## Sc-Ru-Ga compound ScRuGa in P6̄2m
HSE06 hybrid DFT results
unit-cell volume (Z = 3): 145.3 Å³

## Y-Pt-Ag compound YPt₄Ag in F4̄3m
MS-B86bl results
unit cell volume (24 atoms): 419.7 Å³

## Rh2InSn in I4/mmm
DFT (PBEsol) results
conventional cell volume (Z = 2): 132.2 Å³

## Ti-Nb-Ru compound Ti₂Nb₃Ru₅ in C2/m
DFT (PBEsol) results
conventional cell volume (Z = 2): 298.4 Å³

## W-Ir-Pt compound W₂IrPt in Cmmm
PET-OMAD-S (machine-learned potential) results
unit cell volume: 119.1 Å³
number of atoms in the cell: 8

## TlMg₇RhSn₁₅O₄₀ in Pm
HSE06 hybrid DFT results
conventional cell volume: 833.9 Å³
number of formula units Z: 1

## Th-Pd-Al compound Th₃PdAl₅ in P6̄2m
r2SCAN meta-GGA results
volume of the conventional unit cell: 200.3 Å³
number of formula units Z: 1

## K₂LiScI₃Br₃ in Cm
BEEF-vdW results
unit cell volume (20 atoms): 701.6 Å³

## cubic perovskite potassium nickel trifluoride
r2SCAN meta-GGA results
remark: not the ground state
unit cell volume: 64.38 Å³
number of atoms in the cell: 5

## CuHg₂InSe₄ (copper mercury indium selenide) in I4̄2m
PET-OMat-S (machine-learned potential) results
unit cell volume: 447.2 Å³
number of formula units Z: 2

## MnRhCoGe (manganese rhodium cobalt germanide) in F4̄3m
DFT-LDA results
cell volume (16 atoms): 194.3 Å³

## Zr-Nb-In compound ZrNb₅In₂ in P4̄m2
r2SCAN+rVV10 results
unit cell volume: 152.6 Å³
number of atoms in the cell: 8
volume per atom: 19.08 Å³

## Sr₃CaSO₃ in Amm2
r2SCAN meta-GGA results
cell volume V (Z = 2): 300.0 Å³

## Cs₃AgGe₄ (cesium silver germanide) in Pmmn
r2SCAN meta-GGA results
conventional cell volume: 593.3 Å³
number of formula units Z: 2

## lithium tungstate (Li₂WO₄) in I4̄2d
r2SCAN meta-GGA results
conventional cell volume: 351.1 Å³
number of formula units Z: 4

## ordered CdSe₀.₅Te₀.₅ in Pmc2₁
r2SCAN meta-GGA results
unit cell volume (8 atoms): 255.7 Å³
volume per atom: 31.96 Å³

## C₇H₁₃N₃ in P1̄
r2SCAN+rVV10 results
cell volume V (46 atoms): 346.8 Å³

## Cs₂Pb₂O₃ (cesium lead oxide) in R3̄m
DFT (PBEsol) results
volume of the unit cell (hexagonal axes): 561.8 Å³
number of atoms in the cell: 21

## ordered LaRuSn₀.₅Si₀.₅ in P4mm
PET-OMat-S (machine-learned potential) results
unit cell volume (6 atoms): 141.7 Å³

## Fe-Ni compound Fe₃Ni₂ in C2/m
DFT (PBE) results
unit cell volume (Z = 2): 114.8 Å³

## Ge2ZrTiO6 in I4mm
MACE-MPA-0 (machine-learned potential) results
unit cell volume: 283.5 Å³
number of formula units Z: 2
volume per atom: 14.17 Å³

## Pd-Cu compound Pd₄Cu₅ in C2/m
PET-MAD-S 1.6 (machine-learned potential) results
unit cell volume: 236.6 Å³
number of formula units Z: 2

## ordered Ba₀.₇₅Ca₀.₂₅CrP₂O₈ in C2
r2SCAN+U results
unit cell volume (96 atoms): 1241 Å³

## Hf-Nb-Al compound Hf₂NbAl in Cmcm
HISS results
unit cell volume: 310.9 Å³
number of atoms in the cell: 16

## barium titanium sulfide (BaTiS₃) in Pnma
r2SCAN meta-GGA results
unit cell volume (20 atoms): 447.8 Å³
volume per atom: 22.39 Å³

## BaSrFeH₆ (barium strontium iron hydride) in F4̄3m
optB88-vdW results
cell volume (36 atoms): 446.5 Å³

## ordered In₀.₂₅Ga₀.₅Sc₀.₂₅N in P4̄2m
GFN1-xTB (tight binding) results
unit cell volume (8 atoms): 95.39 Å³

## Ag4CuAl5 in P-6m2
DFT (PBEsol) results
unit cell volume (Z = 1): 156.9 Å³

## Pu-In compound PuIn₃ in Pm3̄m
r2SCAN meta-GGA results
remark: not the ground state
unit cell volume: 101.1 Å³
number of formula units Z: 1
volume per atom: 25.27 Å³

## HgAsP in I2₁2₁2₁
r2SCAN meta-GGA results
conventional cell volume: 290.8 Å³
number of atoms in the cell: 12

## SrLaSi₃ (strontium lanthanum silicide) in Cmcm
r2SCAN meta-GGA results
unit cell volume (Z = 4): 479.2 Å³
volume per atom: 23.96 Å³

## Cr₂ZnGe (chromium zinc germanide) in Pmmn
r2SCAN meta-GGA results
conventional cell volume: 116.8 Å³
number of formula units Z: 2